(10$\bar{1}$1)-oriented AlWCN surface in P6$_{3}$mc
functional: DFT (r2SCAN)
remark: may be polar
γ$_{surf}$: 3.05 J/m2

AmCuTlSe$_{3}$ in Cmcm
functional: r²SCAN+rVV10
Tl 6s partial density of states at the Fermi level per eV per Tl atom: 0.071
Tl 6p partial density of states at the Fermi level per eV per Tl atom: 0.057
Cu 3d partial density of states at the Fermi level per eV per Cu atom: 0.31
Am 6d partial density of states at the Fermi level per eV per Am atom: 0.098
Am 5f partial density of states at the Fermi level per eV per Am atom: 1.17
Se 4p partial density of states at the Fermi level per eV per Se atom: 0.37

Be$_{2}$SrAsP in I4mm
functional: DFT (r2SCAN)
average Bader volume of Sr: 18.8 Å3
average Bader volume of Be: 2.4 Å3
average Bader volume of As: 33.1 Å3
average Bader volume of P: 31.6 Å3

(100)-oriented UCs$_{2}$O$_{4}$ surface in I4/mmm, 8.7 Å thin film
functional: DFT (PBEsol)
γ$_{surf}$: 0.49 J/m2

Ag₂CeN₂ in P3̄m1, trigonal, +1.2% (0001) biaxial strain
functional: MACE-MPA-0 (machine-learned potential)
volume per atom: 15.9 Å³ per atom

GaCo$_{2}$V$_{2}$Sb in I$\bar{4}$2d
functional: DFT (r2SCAN)
√⟨u²⟩ per Cartesian component for V at 298 K: 0.064 angstrom
√⟨u²⟩ per Cartesian component for Co at 298 K: 0.063 angstrom
√⟨u²⟩ per Cartesian component for Ga at 298 K: 0.069 angstrom
√⟨u²⟩ per Cartesian component for Sb at 298 K: 0.061 angstrom

YbPd2Ge2 in I4/mmm
functional: DFT (r2SCAN)
modulus of rigidity (G): 30.7 GPa
Young's modulus: 83.9 GPa
Poisson's coefficient ν: 0.37
crystallographic density D$_{x}$: 9.62 g/cm³
bulk modulus (K): 103 GPa
universal elastic anisotropy index: 0.44

Y8PdTe4Se3 in R-3m
functional: r²SCAN+rVV10
reflectance trough wavelength: 390 nm
dip reflectance: 20 %